DFT results

Within r2SCAN, LuMo2SiC [Cmcm, #63] is found to have a unit cell volume of 311.6 Å³ and a number of atoms in the cell of 20.

Within SevenNet-0 (machine-learned potential), HfTa2Nb2C5 [R3m] is found to have a unit cell volume (hexagonal axes, Z = 3) of 347.0 Å³.

Within r2SCAN, NaLa4Te5 [Immm, #71] is found to have a unit cell volume of 684.6 Å³, a number of atoms in the cell of 20 and a volume per atom of 34.23 Å³.

AgAu2TlTiS4 [P-42m, #111] was studied in PBEsol, where its unit cell volume (Z = 1) equals 217.1 Å³.

CaGe4O9 [C2, #5] was studied in r2SCAN, where its unit cell volume (28 atoms) equals 339.4 Å³ and its volume per atom equals 12.12 Å³.

alpha-Li2IrO3 [C2/m, #12] was studied in AM05, where its unit cell volume (Z = 4) equals 215.5 Å³.

Within r2SCAN, BaO [P6_3/mmc, #194] is found to have a unit cell volume of 99.44 Å³ and a number of atoms in the cell of 4.

GdFeO3 [Pnma, #62] was studied in HSE06+D3, where its unit cell volume (20 atoms) equals 224.6 Å³ and its volume per atom equals 11.23 Å³.

Within r2SCAN, Pt [Fm-3m] is found to have a unit cell volume (4 atoms) of 61.28 Å³.

Within r2SCAN, Ta3WC4 [C2/c, #15] is found to have a unit cell volume (32 atoms) of 351.1 Å³ and a volume per atom of 10.97 Å³.

Sc5Pd4Zn [P4/mmm, #123] was studied in PET-OMat-S (machine-learned potential), where its unit cell volume (Z = 1) equals 183.5 Å³.

Mn3RuIr12 [P4/mmm, #123] was studied in r2SCAN, where its unit cell volume equals 223.4 Å³ and its number of atoms in the cell equals 16.

Within r2SCAN+D3(BJ), C10H24Cu2N4O8 [P-1, #2] (remark: not the ground state) is found to have a unit cell volume (Z = 1) of 398.3 Å³.

CeRh3 [Pm-3m, #221] was studied in OFR2, where its unit cell volume (Z = 1) equals 64.48 Å³.

Within PBEsol, ordered Cd0.5Zn0.5Te [P3m1, #156] is found to have a unit cell volume of 371.8 Å³, a number of atoms in the cell of 12 and a volume per atom of 30.98 Å³.

Within HSE06, AuCuHgSiS4 [I-4, #82] is found to have a unit cell volume of 331.3 Å³ and a number of formula units Z of 2.